DFT results

We ran r²SCAN on the (10-11) face of Au4Ca2LaSr (space group R-3m) (a half-occupied layer of Sr termination above Au) and found that its γ_surf is 0.80 J/m^2. When the (013) face of K2PdPoSe (space group Imm2) is calculated with r2SCAN+rVV10 (remark: may be polar), the γ_surf is 0.47 J/m^2. We ran r²SCAN on the (101) face of IrRu2W (space group Pmm2) and found that its γ_surf is 3.14 J/m^2. We ran r²SCAN on the (001) face of GeLaS3 (space group P2_1/c) (S termination above GeS) and found that its γ_surf is 0.51 J/m^2. We ran r²SCAN on the (10-14) face of Nd4O14Sn3Ti (space group R-3m) and found that its γ_surf is 1.41 J/m^2. We ran r²SCAN on the (101) surface of Sc2HfAlC (space group P4/mmm) (ending in half a plane of ScHf over ScAlC) and found that its γ_surf is 2.33 J/m^2. When the (111) face of BaBi4Nb4O18Pb (space group Amm2) is calculated with r²SCAN, the γ_surf is 0.77 J/m^2. We ran r²SCAN on the (211) face of C15 CaPt2 and found that its γ_surf is 1.46 J/m^2. We ran MS-PBEl on the (10-10) face of BaCa6 (space group R-3) (slab thickness = 9.5 Å) (remark: doubtful: it includes the strain energy of another functional's geometry) and found that its γ_surf is 0.45 J/m^2. We ran r²SCAN on the (11-20) face of Cu2Nb (space group P6/mmm) and found that its γ_surf is 2.41 J/m^2. When the (10-10) face of Ge3Hf3Ti2 (space group P6_3/mcm) is calculated with GGA-PBEsol, the γ_surf is 2.07 J/m^2. We ran EAM (force field) on the (101) face of CoMo2Ti3 (space group P4/mmm) (slab thickness = 11.6 Å) and found that its γ_surf is 1.97 J/m^2. We ran r²SCAN on the (210) face of GaSn2Ta5 (space group I4/mcm) and found that its γ_surf is 2.10 J/m^2. We ran HSE06 on the (100) face of Ru2SnU2 (space group P4/mbm) (slab thickness = 11.2 Å) (remark: doubtful: it includes the strain energy of another functional's geometry) and found that its γ_surf is 1.71 J/m^2. When the (11-20) face of AgAu2CuIn (space group R3m) (slab thickness = 8.9 Å) is calculated with optPBE-vdW (remark: doubtful: it includes the strain energy of another functional's geometry), the γ_surf is 0.63 J/m^2. We ran r²SCAN on the (113) face of CdNbPd6 (space group P4/mmm) and found that its γ_surf is 1.70 J/m^2.